1. D022 TiAl3 [I4/mmm]: r2SCAN meta-GGA vibrational entropy S_vib at T = 50 K 2.0 J/(mol K), vibrational entropy S_vib at T = 100 K 15.2 J/(mol K), vibrational entropy S_vib at T = 200 K 54.0 J/(mol K), vibrational entropy S_vib at T = 298 K 86.4 J/(mol K), vibrational entropy S_vib at T = 600 K 151.2 J/(mol K), vibrational entropy S_vib at T = 1000 K 200.8 J/(mol K); vs lab value: standard entropy = 94.6 J/(mol K) (γ, 298 K)
2. BiCrO4F [C2/m]: r2SCAN meta-GGA vibrational entropy S_vib at T = 50 K 26.6 J/(mol K), vibrational entropy S_vib at T = 100 K 66.5 J/(mol K), vibrational entropy S_vib at T = 200 K 133.0 J/(mol K), vibrational entropy S_vib at T = 298 K 182.7 J/(mol K), vibrational entropy S_vib at T = 600 K 286.3 J/(mol K), vibrational entropy S_vib at T = 1000 K 371.0 J/(mol K)
3. CuGa3P2Se2 [P-4m2]: r2SCAN meta-GGA vibrational entropy S_vib at T = 50 K 26.4 J/(mol K), vibrational entropy S_vib at T = 100 K 80.8 J/(mol K), vibrational entropy S_vib at T = 200 K 176.8 J/(mol K), vibrational entropy S_vib at T = 298 K 246.4 J/(mol K), vibrational entropy S_vib at T = 600 K 378.4 J/(mol K), vibrational entropy S_vib at T = 1000 K 479.2 J/(mol K)
4. SrCa5O6 (strontium calcium oxide) [C2/m]: r2SCAN meta-GGA vibrational entropy S_vib at T = 50 K 7 J/(mol K), vibrational entropy S_vib at T = 100 K 49 J/(mol K), vibrational entropy S_vib at T = 200 K 161 J/(mol K), vibrational entropy S_vib at T = 298 K 256 J/(mol K), vibrational entropy S_vib at T = 600 K 448 J/(mol K), vibrational entropy S_vib at T = 1000 K 596 J/(mol K)
5. AgTeF6 [Fm-3m]: r2SCAN meta-GGA vibrational entropy S_vib at T = 50 K 48.8 J/(mol K), vibrational entropy S_vib at T = 100 K 114.4 J/(mol K), vibrational entropy S_vib at T = 200 K 214.4 J/(mol K), vibrational entropy S_vib at T = 298 K 283.2 J/(mol K), vibrational entropy S_vib at T = 600 K 415.2 J/(mol K), vibrational entropy S_vib at T = 1000 K 515.2 J/(mol K)
6. Th3Sb4 [I-43d]: r²SCAN+rVV10 vibrational entropy S_vib at T = 50 K 47.6 J/(mol K), vibrational entropy S_vib at T = 100 K 129.5 J/(mol K), vibrational entropy S_vib at T = 200 K 238.0 J/(mol K), vibrational entropy S_vib at T = 298 K 305.2 J/(mol K), vibrational entropy S_vib at T = 600 K 426.3 J/(mol K), vibrational entropy S_vib at T = 1000 K 514.5 J/(mol K)
7. MgRh6As4 [P-6m2]: r2SCAN meta-GGA vibrational entropy S_vib at T = 50 K 34 J/(mol K), vibrational entropy S_vib at T = 100 K 121 J/(mol K), vibrational entropy S_vib at T = 200 K 268 J/(mol K), vibrational entropy S_vib at T = 298 K 370 J/(mol K), vibrational entropy S_vib at T = 600 K 556 J/(mol K), vibrational entropy S_vib at T = 1000 K 694 J/(mol K)
8. GaRhSe3 [Pnma]: r²SCAN+rVV10 vibrational entropy S_vib at T = 50 K 17.5 J/(mol K), vibrational entropy S_vib at T = 100 K 54.5 J/(mol K), vibrational entropy S_vib at T = 200 K 119.5 J/(mol K), vibrational entropy S_vib at T = 298 K 164.5 J/(mol K), vibrational entropy S_vib at T = 600 K 248.5 J/(mol K), vibrational entropy S_vib at T = 1000 K 311.5 J/(mol K)